compound; symmetry; case; experiment; functional; remark; result
rock-salt CdTe; Fm-3m; -; CdTe (zincblende, F-43m): formation enthalpy -22.1 kcal/mol; r2SCAN+rVV10; -; formation energy from the elements -0.40 eV per atom
hexagonal TiFeSn; P6_3/mmc; -; -; SCAN+rVV10; doubtful: it includes the strain energy of another functional's geometry; formation energy from the elements -0.12 eV per atom
tetragonal In2AlP3; I-4m2; hole transport; -; r2SCAN with spin–orbit coupling; -; "S at carrier concentration 1e+18 cm⁻³ and T = 300 K 482 μV K⁻¹; S at carrier concentration 1e+19 cm⁻³ and T = 300 K 292 μV K⁻¹; S at carrier concentration 1e+20 cm⁻³ and T = 300 K 130 μV K⁻¹; S at carrier concentration 1e+21 cm⁻³ and T = 300 K 53 μV K⁻¹"
monoclinic NaY(SO4)2 (sodium yttrium sulfate); P2_1/m; -; density 3.311 g/cm³ (monoclinic, X-ray density, powder XRD); DFT-r2SCAN; -; "convex hull distance ΔE_hull 0.0 meV atom⁻¹; cohesive energy 5.06 eV per atom; density ρ 3.32 g/cm3"